| formula | space group | system | functional | result |
|---|---|---|---|---|
| C10H10CdCl4N2 | C2/c | - | r2SCAN+rVV10 | C46 -0.4 GPa |
| Ca2LaS3 | P-3m1 | - | MS-PBEl | volume 24.5 Å³/atom |
| Rb3WH7 | Fmm2 | - | r²SCAN | distance to the convex hull 59 meV/atom; cohesive energy of the solid 2.60 eV atom⁻¹; volumetric mass density 4.06 g/cc; ΔEf with SOC -0.183 eV atom⁻¹ |
| hafnium germanate | I41/a | Mn substitutional on Ge | the study of a defect (r2SCAN, along one configuration coordinate) | full width at half height of the defect luminescence band at 300 K 0.76 eV; total Huang-Rhys (HR) factor of the defect centre 17.3 |
| Sr2Pt7AlP3 | I-4m2 | - | r²SCAN | intraband plasma frequency 2.40 eV; rms electron group velocity at EF 3.50 ×10⁵ m/s; figure of merit ρ0λ 31.7 ×10⁻¹⁶ Ω m²; lowest free-carrier plasma energy 0.73 eV; ωp,max 2.89 eV; ρλ product along the best axis 22.1 ×10⁻¹⁶ Ω m² |
| β-krypton difluoride | P42/mnm | - | rev-vdW-DF2 | volume 20.0 Å³/atom |
| Y2MnScS6 | P21/c | - | r²SCAN | maximum spin moment within an atomic sphere 3.64 μ_B; energy of the most stable non-altermagnetic spin configuration with respect to the most stable altermagnetic one -6.4 meV per magnetic atom |
| tantalum digermanide | P6222 | +1.5% shear strain between [0001] and [1-100] | HSE | minimum optical phonon frequency ω_min at the Γ point (imaginary modes negative) 68.62 cm⁻¹ |